First-principles data

compound & symmetry & functional & unit cell volume (9 atoms) [Å³] & volume per atom [Å³] \\
\hline
La6AlSb2 & P-62m & PBEsol & 278.0 & 30.89 \\